DFT results

Within WC, Br6 Cs2 Na1 Sb1 (space group Fm-3m) is found to have a conventional cell volume of 1441 Å³, a number of atoms in the cell of 40 and a volume per atom of 36.02 Å³.